First-principles data

Formula; Method; Remark; Vibrational entropy at 300 K [k_B per atom]; Zero-point energy [meV/atom]
amorphous In83Si17 oxide; r2SCAN+rVV10; a learned potential made the glass; 2.54; 68.2
a-Ta0.51Si0.19Al0.15Ti0.15O2.18; r2SCAN+rVV10; a learned potential made the glass; 2.16; 80.7
a-Ag0.15Te0.25Se0.6; r2SCAN+rVV10; a learned potential made the glass; 5.68; 20.3
a-Zn0.46Ga0.23In0.17W0.14O1.48; r2SCAN+rVV10; a learned potential made the glass; 2.68; 64.9
amorphous Si36Al35Y29 oxide; r2SCAN+rVV10; a learned potential made the glass; 1.90; 88.0
amorphous Si70P30 oxide; r2SCAN+rVV10; a learned potential made the glass; 1.72; 106
a-Sn0.43Ga0.37Al0.13Zn0.07O1.68; r2SCAN+rVV10; a learned potential made the glass; 2.25; 71.9
a-Ge0.13P0.1Te0.37S0.4; r2SCAN+rVV10; "a learned potential made the glass; the alloy has partly unmixed"; 4.57; 34.2